Simulation summary

At the r2SCAN level, the CsCl-type YbCd (100) surface (terminated by half a layer of Cd over Yb) shows a half the trace of the surface stress tensor (tensile positive) of 0.2 N/m.
At the HSE06 level, neutral antisite Se on the Sn sublattice (next to 2 S and 2 Se) in a sheet of Sn3Se3S (supercell of 28 atoms) shows a calculated largest gap near E_F of 0.552 eV and a calculated HOMO-LUMO energy gap ΔE_HL of 0.552 eV.
According to r2SCAN, ZrZn2 [P63/mmc, no. 194] has a 4d orbital population per Zr atom (occupied states) of 3.6, a zirconium 4d band centre (filled states only, Fermi level at zero) of -1.65 eV, a 3d orbital population per Zn atom (occupied states) of 9.9 and a zinc 3d band centre (filled states only, Fermi level at zero) of -7.16 eV.
At the r2SCAN level, BaIn2Sn3 [P6/mmm, no. 191] shows a product of resistivity and electron mean free path along the least favourable axis of 15.6 ×10⁻¹⁶ Ω m².
According to r²SCAN+rVV10, amorphous 25Ta2O5·38.7BaO·21.2TiO2·15GeO2 (remark: a learned potential made the glass; this method failed its lab check; its conductivities tend to be low) has an AF thermal conductivity at 100 K of 0.317 W/(m K), an AF thermal conductivity at 150 K of 0.408 W/(m K), an AF thermal conductivity at 200 K of 0.474 W/(m K), an AF thermal conductivity at 250 K of 0.522 W/(m K), an AF thermal conductivity at 400 K of 0.603 W/(m K) and an AF thermal conductivity at 500 K of 0.630 W/(m K).
According to HSE06, YTlSe2 [P63/mmc, no. 194] ((0001) in-plane biaxial strain of +1%) has a calculated minimum direct band gap of 2.744 eV.
According to r2SCAN, CaRhIrP2 [C2/m] has a principal EFG component V_zz at the Ca site of -1.06 ×10²¹ V/m², a η_Q(Ca) of 0.55, a magnitude of the Ca quadrupole coupling constant of 1.05 MHz, a maximum calcium nuclear quadrupole resonance (NQR) frequency of 0.217 MHz and a principal EFG component V_zz at the Rh site of 5.88 ×10²¹ V/m².
According to r2SCAN, TiPd2Zn2In [P-3m1, no. 164] has a Ti 3d partial density of states at the Fermi level per eV per Ti atom of 2.37, a Pd 4d partial density of states at the Fermi level per eV per Pd atom of 0.33, a Zn 3d partial density of states at the Fermi level per eV per Zn atom of 0.013, an In 5s partial density of states at the Fermi level per eV per In atom of 0.038 and an In 5p partial density of states at the Fermi level per eV per In atom of 0.42.